First-principles data

We ran r2SCAN+rVV10 with HSE06 band edges on the rhombohedral CdCN2(01-12)/cubic ZnTe(100) heterojunction and found that its valence band lineup (film measured from the substrate) is -1.18 eV and its conduction band lineup (film measured from the substrate) is 0.38 eV. When amorphous Te0.39As0.38Sb0.23 is calculated with r2SCAN+rVV10 (remark: a learned potential made the glass; this method failed its lab check; its conductivities tend to be low), the 100 K thermal conductivity by the Allen-Feldman (AF) method is 0.132 W m⁻¹ K⁻¹, the 150 K thermal conductivity by the Allen-Feldman (AF) method is 0.137 W m⁻¹ K⁻¹, the 200 K thermal conductivity by the Allen-Feldman (AF) method is 0.139 W m⁻¹ K⁻¹, the 250 K thermal conductivity by the Allen-Feldman (AF) method is 0.140 W m⁻¹ K⁻¹, the 400 K thermal conductivity by the Allen-Feldman (AF) method is 0.141 W m⁻¹ K⁻¹ and the 500 K thermal conductivity by the Allen-Feldman (AF) method is 0.141 W m⁻¹ K⁻¹. When CuCaP [P-6m2, No. 187] is calculated with r2SCAN, the B_0 is 81 GPa. When ZnGaAlO4 [Imma] is calculated with r2SCAN, the modulus of rigidity (G) is 98 GPa and the E-modulus is 253 GPa. When cubic Au(100) on top of triclinic In4Sn3O12(001) is calculated with r2SCAN+rVV10 (remark: this method failed a lab check: work of separation), the interfacial work of separation is 1.12 J/m². When pyrite-type MgSe2 [Pa-3, No. 205] is calculated with phonons at Γ and the response to a field (r2SCAN+rVV10), the ε_s (AMSET input) is 9.9 and the effective polar-mode energy E_po is 37 meV. When cubic Cs2PtCl6(111) on top of cubic Cs2TeCl6(111) is calculated with r2SCAN+rVV10, the interfacial work of separation is 0.335 J/m², the shortest interatomic distance across the interface is 3.59 angstrom and the interfacial dipole is 0.0106 eV. We ran r2SCAN+U on CuSe3O9 [Cc, No. 9] and found that its mean Cu spin magnetic moment including the spin polarization it induces is 1 μB. We ran r2SCAN on Ti2HfC3 [Immm, No. 71] and found that its Ti quadrupolar coupling constant C_Q (absolute value) is 4.89 MHz and its highest-frequency Ti NQR line is 1.04 MHz. We ran GW (G₀W₀@r2SCAN) on barium monoferrite (Fe2BaS4) [I4/m, No. 87] and found that its theoretical smallest direct band-gap energy E_g,dir is 2.38 eV, its theoretical E_gap with SO coupling is 2.16 eV, its spectral weight of the quasiparticle peak at the VBM is 0.71 and its renormalisation factor Z at the conduction-band minimum is 0.64. We ran r2SCAN+rVV10 on PdCsCl3 [Ibam, No. 72] and found that its hole effective mass along the a axis is 5.1 mₑ, its hole mass along the b-axis is 11 mₑ and its c-axis hole mass m_h,c is 13 mₑ. When AlGaMn4C2 [P-6m2, No. 187] is calculated with r2SCAN, the Al quadrupolar coupling constant C_Q (absolute value) is 9.36 MHz, the highest-frequency Al NQR line is 2.81 MHz, the electric field gradient V_zz at C is 0.46 ×10²¹ V/m² and the η of the EFG at C is 0.00. When TiPbO3 [P2_1/m, No. 11] is calculated with MACE-MPA-0 (machine-learned potential), the formation energy is -2.48 eV/atom. In the lab, TiPbO3 (macedonite, P4mm) shows a formation enthalpy of -1198.7 kJ/mol (298.15 K). When PtScY [P-62m, No. 189] is calculated with r2SCAN, the average Y Bader charge is 1.61 e, the average Sc Bader charge is 1.43 e and the average Pt Bader charge is -3.04 e. We ran r2SCAN on GaZn5 [Cmmm, No. 65] and found that its electric field gradient V_zz at Ga is 0.72 ×10²¹ V/m², its η of the EFG at Ga is 0.01, its Ga quadrupolar coupling constant C_Q (absolute value) is 2.97 MHz and its highest-frequency Ga NQR line is 1.49 MHz. When CrCoIr2 [Pmm2] is calculated with r2SCAN, the electric field gradient V_zz at Cr is 0.77 ×10²¹ V/m², the η of the EFG at Cr is 0.32, the Cr quadrupolar coupling constant C_Q (absolute value) is 2.81 MHz, the highest-frequency Cr NQR line is 1.43 MHz and the η of the EFG at Co is 0.83.